With DD-PBE0, we obtain for B2KO6Sb (R-3) a calculated lowest direct band-gap energy E_dir of 7.828 eV.